Calculated properties

r²SCAN run on monoclinic Sc2Mo4Al3C3 [C2/c] finished: Mo–C nearest-neighbor distance = 2.06 angstrom, Sc–C nearest-neighbor distance = 2.34 angstrom, NN Al–Al separation = 2.70 angstrom
rVV10 run on NbVS2Se2 [P-3m1] finished: lowest optical phonon frequency at Γ (imaginary shown as negative) = 30.53 cm⁻¹
r²SCAN run on YHfRh [Imma] finished: electric field gradient Vzz at Y = 6.70 ×10²¹ V/m², ηQ(Y) = 0.28, electric field gradient Vzz at Hf = 23.9 ×10²¹ V/m², ηQ(Hf) = 0.82, unsigned quadrupole coupling constant (QCC) of Hf = 1951 MHz, highest zero-field quadrupole resonance frequency of the Hf nuclei = 388 MHz
HSE run on monoclinic Pd4Cu3In2 [C2/m], neutral copper antisite on the palladium site (next to 6 Cu, 3 In and 3 Pd), 36-atom cell finished: electronic density of states near the Fermi level (within about 0.4 eV) = 0.256 states/eV per atom
r²SCAN+rVV10 run on monoclinic Rb3Ta2BS11 [Cc] finished: calculated electronic band gap = 2.15 eV
r²SCAN run on rhombohedral TiZrCrMo3 [R3m] finished: density = 7.942 g/cm3, average nearest-neighbour interatomic distance = 2.722 angstrom, unit-cell parameter a = 5.268 angstrom, unit cell dimension c = 12.50 angstrom, avg. NN distance at the Ti site (16 neighbors) = 3.090 angstrom
r²SCAN run on orthorhombic V3Mn [Cmcm] finished: magnetic moment per atom = 0.00 μB/atom
r²SCAN with HSE06 band edges run on monoclinic CaH2P2O7 [C2/c], oxygen-site carbon, site 4e at 0 0.53 0.25, in the growth that favours it most (remark: further charges may be stable) finished: E_form at the VBM (q = +1) = 3.18 eV, E_form at the VBM (q = 0) = 5.97 eV, E_form at the VBM (q = -1) = 9.13 eV
PET-MAD-S 1.6 (machine-learned potential) run on cubic BaMoS3 [Pm-3m] (remark: without LO-TO splitting) finished: top zone-centre optical mode = 361 cm⁻¹
HSE run on tetragonal SrHfPt2 [P4/mmm] finished: lowest optical phonon frequency at Γ (imaginary shown as negative) = 69.35 cm⁻¹
r²SCAN run on orthorhombic MnAl6 [Cmcm], (111)-oriented surface finished: electron work function = 4.28 eV
BLYP run on trigonal BaLaAu2Zn2 [P-3m1] finished: formation energy per atom = -0.73 eV atom⁻¹
r²SCAN run on tetragonal InAlSb2 [I-42d] finished: V/N = 32.1 Å³/atom
r²SCAN+rVV10 run on monoclinic Rb2Sc2HfS6 [C2/m] finished: electric field gradient Vzz at Rb = -7.36 ×10²¹ V/m², ηQ(Rb) = 0.04, unsigned quadrupole coupling constant (QCC) of Rb = 23.8 MHz, highest zero-field quadrupole resonance frequency of the Rb nuclei = 11.9 MHz, electric field gradient Vzz at Sc = 0.168 ×10²¹ V/m², ηQ(Sc) = 0.51
HSE run on diamond cubic Si, substitutional tellurium atom finished: charge-state transition level (2+/+) referenced to the VBM = 0.74 eV, charge-state transition level (2+/+) under the CBM = 0.41 eV, charge-state transition level (+/0) referenced to the VBM = 1.01 eV, charge-state transition level (+/0) under the CBM = 0.13 eV [experiment: Si (Fd-3m): defect level above the valence band 0.73 eV (for Te, double donor, Te+/Te2+ (A-center), optical threshold, approximate, photo-ESR), defect level below the conduction band 198.8 meV, or 0.1988 eV (for Te, double donor, neutral centre (0/+), isolated, ground state 1s(A1)), defect level below the conduction band 0.19 eV (for Te, deep donor, Te-implanted, pulsed ruby laser annealed, temperature-dependent Hall), defect level below the conduction band 202 meV (for Te, donor, thermal ionisation energy)]
HSE run on monoclinic TiWNi2Si2 [P2_1/m], (010)-oriented surface, 3.6 Å film finished: calculated electronic band gap = 0.00 eV
r²SCAN+U+rVV10 run on monoclinic RbAgCuCl5 [C2/c] finished: mean Rb Bader volume = 26.9 Å3, mean Ag Bader volume = 17.2 Å3, mean Cu Bader volume = 13.7 Å3, mean Cl Bader volume = 29.8 Å3
r²SCAN+rVV10 run on titanium nitride (001) coating on Ti-terminated Ti2AlN (0001) (211 MAX structure) finished: interface separation energy = 3.13 J m⁻², adhesion energy Wad (capped at twice the metal's surface energy) = 3.13 J m⁻², θc = 41 °, equilibrium interfacial distance d0 = 2.08 angstrom
r²SCAN run on monoclinic Sr3TeO6 [P2_1/c], at 300 K finished: frequency ω at which the normalized cumulative κL of 100 nm grains reaches 50% = 62 cm⁻¹, frequency ω at which the normalized cumulative κL of 100 nm grains reaches 90% = 176 cm⁻¹
r²SCAN+rVV10 run on Tl2ZnSiTe4 [I-42m] finished: occupation n_5s per Te atom = 1.8, DOS-weighted average of E − E_VBM over occupied Te 5s states = -10.73 eV, occupation n_5p per Te atom = 4.4, DOS-weighted average of E − E_VBM over occupied Te 5p states = -2.18 eV
r²SCAN+D3(BJ) run on tetragonal Ba5Bi2O2 [P4/mmm], bismuth-site tin (12-fold site), 1 in 8 (remark: doubtful: it includes the strain energy of another functional's geometry) finished: substitutional energy = 1.56 eV
r²SCAN+rVV10 run on monoclinic C12H8O2N4 [C2/m] finished: effective hole mass along a direction 5° from the a axis = 1.4 mₑ, mh* along b = 3.2 mₑ, mh at 5° to the (001) plane normal = 9.6 mₑ
r²SCAN run on YMgCrS4 [Imma], at 300 K finished: frequency ω at which the normalized cumulative κL of 100 nm grains reaches 50% = 69 cm⁻¹, frequency ω at which the normalized cumulative κL of 100 nm grains reaches 90% = 199 cm⁻¹
r²SCAN+SOC run on CaGa2P2 [P63/mmc], holes (remark: The undoped crystal's own electrons and holes change the coefficient by 10 μV/K or more up to 10¹⁸ per cm³ at 600 K and up to 10¹⁹ at 900 K, and the second set's often at heavier doping and lower temperature too. Those values hang on the gap, and on giving electrons and holes the same relaxation time. r2SCAN usually makes a gap too narrow. HSE06 gives these bands a gap of 0.76 eV) finished: thermoelectric power (TEP) at 600 K with doping of 1e+18 per cubic centimetre = 297 μV K⁻¹, thermoelectric power (TEP) at 600 K with doping of 1e+19 per cubic centimetre = 210 μV K⁻¹, thermoelectric power (TEP) at 600 K with doping of 1e+20 per cubic centimetre = 73 μV K⁻¹